Computed values

TmFe4B (P6/mmm) by DFT-r2SCAN -> incompressibility 158 GPa
tetragonal strontium nickel molybdate by r2SCAN+U -> incompressibility 152 GPa
Fe6Ga2N (#123) by SevenNet-l3i5 (machine-learned potential) -> incompressibility 196 GPa
ClLaO4W (#62) by DFT-r2SCAN -> incompressibility 76 GPa